When the (110) surface plane of AlPr2Ge6 (#12) (terminated by 2 Ge, with Ge beneath) is calculated with r2SCAN, the isotropic surface stress f (tensile positive) is 1.3 N/m.
When C22H30N12O8Zn (#2) is calculated with r2SCAN+rVV10, the splitting of the top two valence bands is 0.02 eV.
When amorphous Zn46Mg28Hf21In5 oxide is calculated with r2SCAN+rVV10 (remark: a learned potential made the glass), the specific mass is 6.05 g cm⁻³.
We ran MACE-MPA-0 (machine-learned potential) on YLaBa8Se10 (#75) and found that its bulk modulus K is 39 GPa.
We ran HSE06 with spin–orbit coupling on YAl3C3 (P63/mmc) and found that its intrinsic Seebeck coefficient at 600 K is -100 uV/K and its intrinsic Seebeck coefficient at 900 K is -114 uV/K.
We ran r2SCAN+rVV10 shifted to the HSE06 gap on C10H7F2N3O (P-1) and found that its index of refraction at 52° to the a-axis for a wavelength of 589 nm is 1.60, its principal index of refraction at λ = 589 nm with vibration direction 30° from c is 1.76 and its index of refraction at 589 nm along a principal axis tilted 31° from b is 2.00.
When Nb15OsIn16O48 (#146) is calculated with r2SCAN+rVV10, the bulk modulus K is 55 GPa.
We ran r2SCAN on VS (#186) (↑↑↓↓ spin order) and found that its net magnetization is 0.0 μ_B/atom.
When TiCo2P2 (I4/mmm) is calculated with r2SCAN, the net magnetization is 0.3 μ_B/atom.
When the magnesium interstitial (Mg_{i}) in AgC2N3 (#152) is calculated with the study of a defect (r2SCAN+rVV10, against HSE06's band edges), the defect formation energy at mid-gap under the most favorable growth conditions is 1.52 eV and the ΔE_f of the interstitial (E_F at mid-gap, μ of the pure element) is -1.65 eV.
When a neutral manganese-site vacancy (VMn) in Mn2WB4 (#71) (in the manganese-rich limit) is calculated with r2SCAN, the energy of formation with atoms fixed at their unrelaxed positions is 2.23 eV.
We ran HSE06 on Cd2TeS (#122) and found that its calculated smallest direct band-gap energy E_g,dir is 1.64 eV, its calculated energy gap including spin-orbit interaction is 1.50 eV and its calculated min. direct gap (incl. SOC) is 1.50 eV.
We ran PET-OMat-S (machine-learned potential) on ZnRhCa2O6 (#12) and found that its volume per atom is 12 Å³/atom.
We ran r2SCAN on Zn2Zr9Hf (#123) and found that its principal EFG component V_zz at the Hf site is -10.4 ×10²¹ V/m², its η of the EFG at Hf is 0.00, its absolute value of eQV_zz/h at the hafnium nucleus is 844 MHz, its highest nuclear quadrupole resonance frequency of hafnium is 181 MHz, its principal EFG component V_zz at the Zn site is 0.75 ×10²¹ V/m² and its η of the EFG at Zn is 0.00.
When Mo3WTe6Se2 (#187) is calculated with HSE06, the calculated smallest direct band-gap energy E_g,dir is 0.77 eV, the calculated energy gap including spin-orbit interaction is 0.62 eV and the calculated min. direct gap (incl. SOC) is 0.62 eV.
When MnRbICl2 (#11) is calculated with r2SCAN+U+rVV10, the magnitude of m_s(Mn) with SOC is 4.32 μB.